Calculations on PdNi3Ti2ZrAs4 (space group #6) with DFT (r2SCAN) yield an energy above hull of 35 meV/atom, a cohesive energy of 4.83 eV/atom, a states at Fermi level of 0.16 per eV per atom, an unenhanced Sommerfeld coefficient of 4.2 mJ/(mol K²) and a density of 7.43 g/cm³. With DFT (r2SCAN), we obtain for Ir2BaSi2 (space group #139) an energy above hull of 57 meV/atom, a cohesive energy of 6.03 eV/atom, a states at Fermi level of 0.20 per eV per atom, an unenhanced Sommerfeld coefficient of 2.40 mJ/(mol K²), a density of 9.35 g/cm³ and a formation energy with spin-orbit coupling of -0.878 eV/atom. Calculations on Ir2RhLa5 (space group #63) with DFT (r2SCAN) yield an energy above hull of 69 meV/atom, a cohesive energy of 5.57 eV/atom, a states at Fermi level of 0.63 per eV per atom, an unenhanced Sommerfeld coefficient of 11.92 mJ/(mol K²), a density of 7.29 g/cm³ and a formation energy with spin-orbit coupling of -0.623 eV/atom. With DFT (r2SCAN), we obtain for Fe3MnW2 (space group #194) an energy above hull of 137 meV/atom, a cohesive energy of 5.39 eV/atom, a states at Fermi level of 0.76 per eV per atom, an unenhanced Sommerfeld coefficient of 10.80 mJ/(mol K²), a density of 13.01 g/cm³ and a formation energy with spin-orbit coupling of 0.145 eV/atom. With DFT (r2SCAN), we obtain for cubic SnNi2U an energy above hull of 49 meV/atom, a cohesive energy of 4.77 eV/atom, a states at Fermi level of 1.26 per eV per atom, an unenhanced Sommerfeld coefficient of 11.84 mJ/(mol K²), a density of 11.54 g/cm³ and a formation energy with spin-orbit coupling of -0.281 eV/atom. Calculations on AlIn2Ba3 (space group #14) with DFT (r2SCAN) yield an energy above hull of 100 meV/atom, a cohesive energy of 2.80 eV/atom, a states at Fermi level of 0.60 per eV per atom, an unenhanced Sommerfeld coefficient of 8.46 mJ/(mol K²) and a density of 4.71 g/cm³. With DFT (r2SCAN), we obtain for AlRu5Sc4 (space group #123) an energy above hull of 18 meV/atom, a cohesive energy of 5.69 eV/atom, a states at Fermi level of 0.82 per eV per atom, an unenhanced Sommerfeld coefficient of 19.3 mJ/(mol K²) and a density of 7.53 g/cm³. With DFT (r2SCAN), we obtain for Al2AgSr (space group #63) an energy above hull of 35 meV/atom, a cohesive energy of 3.23 eV/atom, a states at Fermi level of 0.38 per eV per atom, an unenhanced Sommerfeld coefficient of 3.64 mJ/(mol K²) and a density of 4.38 g/cm³.